First-principles data

Nb3Zn3N in Fd-3m, (111) surface by r²SCAN -> specific surface energy 2.13 J/m2
a-(Ta2O5)0.446(Bi2O3)0.268(TiO2)0.214(Nb2O5)0.071 by r²SCAN+rVV10 (remark: a learned potential made the glass) -> ρ 7.37 g cm⁻³
tetragonal InLa2NSr in P4/mmm, neutral strontium monovacancy (VSr), 30-atom cell, μi = μi(pure element) by HSE06 (remark: doubtful: it includes the strain energy of another functional's geometry) -> formation energy 2.00 eV
HfZr2Pd4Sb4 in I-42m by r²SCAN -> energy separation between the two highest valence bands 0.00 eV